First-principles data

We ran r²SCAN and r²SCAN+rVV10 on Bi2GeS4 (space group Pnma, orthorhombic) and found that its total (electronic + ionic) dielectric constant is 54.

When CsNO2 (space group P3121, trigonal) is calculated with r2SCAN, the total (electronic + ionic) dielectric constant is 6.